Simulation summary

NaNiGaF6 [P4_2nm, #102] by r²SCAN+U -> formation energy per atom -2.75 eV per atom
FrNa2Be6(BO3)5 [C2, #5] by r²SCAN shifted to the HSE06 gap -> refractive index extrapolated to infinite wavelength 1.56, optical permittivity ε_opt 2.43, real part of the complex refractive index at 589 nm 1.57, static electronic birefringence 0.038, optical birefringence at 589 nm 0.039, Abbe number 78